At the r2SCAN level, intermetallic InGa$_2$Sn$_2$ in I4/mmm, no. 139 shows a bare intraband plasma frequency ħω_p of 6.01 eV, a smallest principal value of unscreened ħω_p of 4.11 eV, a lowest-energy plasmon of 12.76 eV, a plasmonic quality factor −ε$_1$/ε$_2$ at 633 nm of 0.34, a solar-weighted absorptance of an optically thick sample of 27 % and a daylight transmittance of a 10 nm film of 9 %.

At the r2SCAN level, intermetallic CaAuAl in P$\bar{6}$2m, no. 189 shows a bare intraband plasma frequency ħω_p of 4.72 eV, a smallest principal value of unscreened ħω_p of 4.65 eV, a lowest-energy plasmon of 12.59 eV, a plasmonic quality factor −ε$_1$/ε$_2$ at 633 nm of 0.31, a solar-weighted absorptance of an optically thick sample of 36 % and a daylight transmittance of a 10 nm film of 30 %.

According to r2SCAN, yttrium platinum arsenide (Y$_5$Pt$_2$As) in I4/mcm, no. 140 has a bare intraband plasma frequency ħω_p of 2.07 eV, a lowest-energy plasmon of 13.44 eV, a plasmonic quality factor −ε$_1$/ε$_2$ at 633 nm of 0.16, a solar-weighted absorptance of an optically thick sample of 48 %, a daylight transmittance of a 10 nm film of 39 % and a hyperbolic bandwidth of 0.00 eV.

At the r2SCAN level, intermetallic CuZn$_6$Ga$_2$ in Immm, no. 71 shows a bare intraband plasma frequency ħω_p of 8.09 eV, a smallest principal value of unscreened ħω_p of 7.81 eV, a lowest-energy plasmon of 12.53 eV, a plasmonic quality factor −ε$_1$/ε$_2$ at 633 nm of 1.1, a solar-weighted absorptance of an optically thick sample of 20 % and a daylight transmittance of a 10 nm film of 25 %.

At the r2SCAN level, scandium chromium boride (ScCr$_2$B$_2$) in I4/mmm, no. 139 shows a bare intraband plasma frequency ħω_p of 4.40 eV, a smallest principal value of unscreened ħω_p of 3.39 eV, a lowest-energy plasmon of 12.10 eV, a solar-weighted absorptance of an optically thick sample of 42 %, a daylight transmittance of a 10 nm film of 14 % and a hyperbolic bandwidth of 0.00 eV.

According to r2SCAN, intermetallic Ca$_3$MgPt$_3$ in Cmcm, no. 63 has a bare intraband plasma frequency ħω_p of 3.63 eV, a smallest principal value of unscreened ħω_p of 3.34 eV, a lowest-energy plasmon of 8.40 eV, a plasmonic quality factor −ε$_1$/ε$_2$ at 633 nm of 0.31, a solar-weighted absorptance of an optically thick sample of 44 % and a daylight transmittance of a 10 nm film of 46 %.

At the r2SCAN level, La2Ni4AuGe3 in P-4m2 shows a bare intraband plasma frequency ħω_p of 3.98 eV, a smallest principal value of unscreened ħω_p of 2.72 eV, a lowest-energy plasmon of 14.13 eV, a plasmonic quality factor −ε$_1$/ε$_2$ at 633 nm of 0.27, a solar-weighted absorptance of an optically thick sample of 42 % and a daylight transmittance of a 10 nm film of 31 %.

According to r2SCAN, Sr3Rh4Sn4 in I-43m has a bare intraband plasma frequency ħω_p of 2.27 eV, a lowest-energy plasmon of 12.07 eV, a solar-weighted absorptance of an optically thick sample of 48 %, a daylight transmittance of a 10 nm film of 32 % and an average interband dielectric loss factor ε″ over the 800–2500 nm band of 33.

According to r2SCAN, Sc$_8$As$_3$PSe$_3$ in R$\bar{3}$m, no. 166 has a bare intraband plasma frequency ħω_p of 2.71 eV, a lowest-energy plasmon of 17.72 eV, a solar-weighted absorptance of an optically thick sample of 58 %, a daylight transmittance of a 10 nm film of 56 %, a hyperbolic bandwidth of 0.00 eV and an average interband dielectric loss factor ε″ over the 800–2500 nm band of 16.

According to r2SCAN, intermetallic Y$_4$Pt$_3$ in R$\bar{3}$, no. 148 has a bare intraband plasma frequency ħω_p of 2.13 eV, a smallest principal value of unscreened ħω_p of 2.04 eV, a lowest-energy plasmon of 11.89 eV, a plasmonic quality factor −ε$_1$/ε$_2$ at 633 nm of 0.36, a solar-weighted absorptance of an optically thick sample of 42 % and a daylight transmittance of a 10 nm film of 32 %.

At the r2SCAN level, magnesium cobalt aluminum germanide (Mg$_3$CoAl$_3$Ge$_2$) in P$\bar{6}$2m, no. 189 shows a bare intraband plasma frequency ħω_p of 4.75 eV, a smallest principal value of unscreened ħω_p of 2.86 eV, a lowest-energy plasmon of 16.05 eV, a solar-weighted absorptance of an optically thick sample of 41 %, a daylight transmittance of a 10 nm film of 12 % and a hyperbolic bandwidth of 0.34 eV.

According to r2SCAN, Ba3Al2Sn3 in Cmcm has a bare intraband plasma frequency ħω_p of 1.64 eV, a smallest principal value of unscreened ħω_p of 1.08 eV, a lowest-energy plasmon of 10.79 eV, a solar-weighted absorptance of an optically thick sample of 52 %, a daylight transmittance of a 10 nm film of 23 % and a hyperbolic bandwidth of 0.00 eV.